Al5AsSb4 [R3m], +3% uniaxial strain along [1-100], other dimensions held
functional: GGA-PBEsol
lowest optical phonon frequency at Γ (imaginary shown as negative): 37.68 cm^-1

Hg2PoTe [P4/mmm, No. 123], +1% uniaxial deformation along [110]
functional: PET-MAD-S 1.6 (machine-learned potential)
lowest optical phonon frequency at Γ (imaginary shown as negative): 24.94 cm^-1

YSc5AlN7 [R3m], -3% uniaxial strain along [1-100]
functional: GGA-PBEsol
lowest optical phonon frequency at Γ (imaginary shown as negative): 86.09 cm^-1

cubic AlNaCs2F6 [Fm-3m, No. 225], +2% (001) biaxial strain
functional: r²SCAN
lowest optical phonon frequency at Γ (imaginary shown as negative): 82.74 cm^-1

CuO [R3m, No. 160]
functional: PET-OMAD-S (machine-learned potential)
lowest optical phonon frequency at Γ (imaginary shown as negative): 47.79 cm^-1

ordered In1.25Ga0.25Al0.5O3 [P1, No. 1], (100) plane strained biaxially by +3%, remaining dimensions unchanged
functional: r²SCAN
lowest optical phonon frequency at Γ (imaginary shown as negative): 94.30 cm^-1
ε_∞ (isotropic average): 4.109
static refractive index n(0) averaged over directions: 2.027

monoclinic NiP2 [C2/c, No. 15], +3% (010) biaxial strain
functional: GGA-PBEsol
lowest optical phonon frequency at Γ (imaginary shown as negative): 99.38 cm^-1

ordered Ga0.75Al0.25P0.5As0.5 [P3m1, No. 156], +2.4% uniaxial deformation along [1-100]
functional: r²SCAN
lowest optical phonon frequency at Γ (imaginary shown as negative): 53.30 cm^-1

Y2PdSn3 [Cm]
functional: MACE-MPA-0 (machine-learned potential)
lowest optical phonon frequency at Γ (imaginary shown as negative): 47.36 cm^-1

RhAg2O2F [P-3m1, No. 164]
functional: r²SCAN
lowest optical phonon frequency at Γ (imaginary shown as negative): -43.53 cm^-1

Cd2K2OSe2 [C2/m, No. 12], -1.5% (010) biaxial strain
functional: r²SCAN
lowest optical phonon frequency at Γ (imaginary shown as negative): 65.30 cm^-1

RuMgTe [F-43m, No. 216]
functional: GGA-PBEsol
lowest optical phonon frequency at Γ (imaginary shown as negative): 153.9 cm^-1